Simulation summary

G0W0@r2SCAN predicts that BaSr2(PO4)2 (R-3m) has a theoretical Eg,dir − Eg (G0W0, no excitonic effects) of 0.18 eV.